Calculated properties

With PBE (216 sites), we obtain for NV⁻ in 3C-SiC with side C and back C an axial ZFS parameter of 888.5 MHz, a rhombic zero-field splitting parameter E of 308 MHz and an isotropic hyperfine coupling of ¹³C at C1 of 64.3 MHz.
Calculations on 3C-SiC:VV⁰ [side: Sn, strain (%): (+2, +2, −2)] with PBE (216 sites) yield an axial ZFS parameter of 815.4 MHz, an isotropic hyperfine coupling of ¹³C at C1 of 77.9 MHz and an anisotropic component b of the hyperfine interaction with ¹³C at C1 of 17.7 MHz.